Computed values

Q: What does HSE12s+SOC give for TiIr (space group #123)?
A: The DOS within ~0.2 eV of E$_{F}$ is 0.595 states/eV per atom and the average Fermi velocity is 5.489 10⁵ m/s.

Q: What does r2SCAN give for Y$_{6}$Zn$_{23}$ (space group #225)?
A: The shear modulus G is 47.4 GPa, the modulus of elasticity in tension is 120 GPa, the Poisson ratio is 0.26, the density ρ is 6.82 g/cc, the bulk modulus B is 84.4 GPa and the universal elastic anisotropy index is 0.27.

Task: estimate the r²SCAN+rVV10 result for the 237Np Mössbauer spectrum of Na$_{3}$La$_{2}$NpSe$_{6}$ (space group #12).
Answer: isomer shift (IS) at the Np site relative to NpAl$_{2}$ 23 mm/s

Q: What does r²SCAN with HSE06 band edges give for the largely disordered LuTi/ZrO$_{2}$ interface, with 4.5 interfacial O atoms per nm² (remark: a learned potential made the glass; doubtful)?
A: The Schottky barrier Φ$_{p}$ is 4.443 eV.

Q: What does r²SCAN + SOC give for electrons in the conduction band of CaGaTaO$_{5}$ (space group #15)?
A: The Seebeck coefficient α for a doping density of 1e+18/cm³ at 900 K is -696 μV/K, the Seebeck coefficient α for a doping density of 1e+19/cm³ at 900 K is -498 μV/K, the Seebeck coefficient α for a doping density of 1e+20/cm³ at 900 K is -308 μV/K and the Seebeck coefficient α for a doping density of 1e+21/cm³ at 900 K is -158 μV/K.

Task: estimate the r2SCAN result for Sr$_{2}$RuNbO$_{6}$ (space group #87).
Answer: real part of the relative permittivity at 633 nm 10 and absorptive part ε$_{2}$ of the complex permittivity for 633 nm light 1.2

Q: What does HSE06+BSE give for α-cristobalite GeO2 (space group P41212)?
A: The binding energy of the lowest Q = 0 exciton is 0.971 eV and the refractive index n at 589 nm with electron-hole interaction is 1.731.
In experiments on GeO2 (amorphous), the refractive index is 1.6.

Q: What does r²SCAN+rVV10 give for amorphous Y73Hf21Al6 oxynitride with 40% N (remark: a learned potential made the glass)?
A: The density ρ is 5.991 g/cc, the modulus of elasticity in tension is 113.729 GPa, the avg. CN of cations is 5.531, the average bond length is 2.253 Å and the formation energy per atom (E$_{form}$) is -2.878 eV per atom.

Task: estimate the PBEsol result for MgAl$_{2}$GeN$_{4}$ (space group #121).
Answer: mean atomic volume 11.1 Å^3/atom

Task: estimate the HSE06 result for La$_{3}$CuZrS$_{7}$ (space group #173) (-2.4% biaxial strain parallel to (10-10)).
Answer: calculated direct gap E$_{g}$,dir 2.824 eV, directional harmonic mean hole mass ⟨1/m$_{h}$*⟩⁻¹ 1.116 m0, E$_{strain}$ 7.235 meV atom⁻¹ and average in-plane stress (σ$_{xx}$ + σ$_{yy}$)/2 (tensile > 0) -2.061 GPa

Task: estimate the r2SCAN result for Zr$_{6}$As$_{2}$O (space group #12).
Answer: R(450 nm) 50 %, R(550 nm) 53 %, R(633 nm) 53 % and R(650 nm) 53 %

Q: What does r²SCAN+rVV10 give for C18H10BF2N3 (space group P-1)?
A: The mean atomic volume is 9.6 Å^3/atom.

Q: What does r2SCAN give for B2 ErCd?
A: The average self-force constant of Er is 77 N/m and the average self-force constant of Cd is 53 N/m.

Q: What does MACE-MPA-0 (machine-learned potential) give for Mn$_{3}$Al$_{3}$SiGe$_{2}$ (space group #39)?
A: The heat of formation is -0.23 eV per atom.

Q: What does r2SCAN give for Hf$_{2}$N$_{2}$S (space group #71)?
A: The density ρ is 8.36 g/cc, the E$_{hull}$ (compound itself excluded from the hull) is 44 meV atom⁻¹ and the atomization energy per atom is 7.00 eV per atom.

Q: What does r²SCAN+rVV10 give for SnTaTe$_{2}$ (space group #187)?
A: The ε″ (interband, 0.5 eV) is 32, the ε″ (interband, 0.75 eV) is 18, the ε″ (interband, 1 eV) is 13, the ε″ (interband, 1.25 eV) is 9.3, the ε″ (interband, 1.5 eV) is 11 and the ε″ (interband, 2 eV) is 14.

Q: What does r²SCAN+U and HSE06 give for MnGeF$_{6}$ (space group #225) (remark: has imaginary modes)?
A: The optical permittivity ε$_{opt}$ is 1.97, the real part of the refractive index is 1.40, the double refraction is 0.000, the normal-incidence reflectance below the band gap is 0.028, the electronic polarizability is 6.95 Å³ per formula unit and the highest polar longitudinal optical phonon frequency is 694 1/cm.

Q: What does r²SCAN with HSE06 band edges give for a vanadium interstitial in ScVO$_{2}$(SeO$_{3}$)$_{2}$ (space group #14) (growth conditions most conducive to defect formation)?
A: The defect formation energy of the -1 charge state for E$_{F}$ at the valence band edge is 7.74 eV.

Task: estimate the r2SCAN result for the (100) surface of La4Si3 (space group I-43d).
Answer: surface energy per unit area 0.96 J m⁻²

Q: What does r2SCAN give for ScBiS$_{2}$ (space group #15)?
A: The shortest nearest-neighbor distance is 2.554 Å.

Q: What does r2SCAN give for Mg$_{3}$Ni$_{2}$CuIn$_{3}$ (space group #189)?
A: The shortest Mg–Cu bond length is 2.61 Å, the shortest Mg–Ni bond length is 2.71 Å and the shortest Ni–In bond length is 2.81 Å.

Task: estimate the r²SCAN+U result for Mn$_{2}$InTaO$_{6}$ (space group #146).
Answer: absolute local spin moment on Mn including SOC 4.17 Bohr magnetons

Task: estimate the r2SCAN result for La4CuAu (space group Pnma).
Answer: heat of formation -0.31 eV per atom

Task: estimate the r2SCAN result for Sc6In2C (space group Fm-3m).
Answer: plasma frequency 2.10 eV, RMS Fermi velocity 2.44 ×10⁵ m/s, resistivity–mean free path product (ρλ) 28.5 ×10⁻¹⁶ Ω m² and spin polarisation of the current 40 %

Task: estimate the PET-MAD-S 1.6 (machine-learned potential) result for Li4NI (space group R-3m).
Answer: bulk modulus 37 GPa

Q: What does r²SCAN+rVV10 give for NiS(10-11) on top of Nb$_{2}$O$_{5}$(100)?
A: The shortest interatomic distance across the interface is 1.93 Å.

Q: What does r2SCAN give for the (101) surface of Fe4CoAl (space group P4/mmm)?
A: The surface energy per unit area is 2.32 J m⁻².

Q: What does r2SCAN give for ScZrGa$_{4}$ (space group #71)?
A: The CIE 1976 lightness is 76, the a* value is 1, the CIELAB yellow-blue coordinate b* is -2 and the CIELAB chroma C* is 2.

Q: What does r²SCAN+U give for BiCo$_{2}$BP$_{2}$O$_{10}$ (space group #11)?
A: The convex hull distance ΔE$_{hull}$ is 0.0 meV atom⁻¹, the density ρ is 5.31 g/cc and the formation energy per atom including spin-orbit coupling is -2.131 eV per atom.
Experimentally, BiCo2BP2O10 (phase not stated) has a density of 5.319 g/cm³ (single crystal, calculated from X-ray cell).

Task: estimate the HSE06 + SOC result for holes in kotoite-type Cd$_{3}$(BO$_{3}$)$_{2}$.
Answer: Seebeck coefficient α for a doping density of 1e+18/cm³ at 300 K 564 μV/K, Seebeck coefficient α for a doping density of 1e+19/cm³ at 300 K 367 μV/K, Seebeck coefficient α for a doping density of 1e+20/cm³ at 300 K 181 μV/K and Seebeck coefficient α for a doping density of 1e+21/cm³ at 300 K 58 μV/K

Task: estimate the PBEsol result for Ca2AgCuAs2 (space group P-6m2) (on the lattice of Sr2AgCuAs2).
Answer: lowest zone-centre optic mode frequency (negative when imaginary) 41.43 1/cm

Task: estimate the r²SCAN+rVV10 with HSE06 band edges result for the TiO$_{2}$(112) [I4$_{1}$/amd]/tetragonal ZrO$_{2}$(100) heterojunction, lattice match 2.
Answer: band offset VBM(TiO$_{2}$) − VBM(ZrO$_{2}$) -0.0983 eV and band offset CBM(TiO$_{2}$) − CBM(ZrO$_{2}$) -2.20 eV